compound, space group, method, volume of the unit cell (Z = 1) [Å³]
cubic Zr3Sc, No. 221, revPBE, 95.17